Simulation summary

r2SCAN gives RbAg2SbS4 (P3_221) a r2SCAN high-frequency relative permittivity of 5.86.
r2SCAN predicts that SrCd2As2 (P-3m1) has a r2SCAN high-frequency relative permittivity of 11.26.
r2SCAN predicts that BaMg2Sb2 (P-3m1) has a r2SCAN high-frequency relative permittivity of 8.78.
r2SCAN predicts that half-Heusler FeTiTe has a r2SCAN high-frequency relative permittivity of 19.10.
r2SCAN predicts that potassium thioantimonate (K3SbS4) (I-43m) has a r2SCAN high-frequency relative permittivity of 3.80.
r2SCAN gives aluminum tantalate (AlTaO4) (C2/m) a r2SCAN high-frequency relative permittivity of 3.65.
r2SCAN gives Li2SrGeS4 (I-42m) a r2SCAN high-frequency relative permittivity of 4.54.
r2SCAN predicts that calcium hafnate (CaHfO3) (R3c) has a r2SCAN high-frequency relative permittivity of 3.99.
r2SCAN gives Li2CeCl6 (P4_2/mnm) a r2SCAN high-frequency relative permittivity of 3.52.
r2SCAN predicts that CaZn2N2 (P-3m1) has a r2SCAN high-frequency relative permittivity of 6.98.
r2SCAN gives MgHg2CdTe4 (I-42m) a r2SCAN high-frequency relative permittivity of 8.90.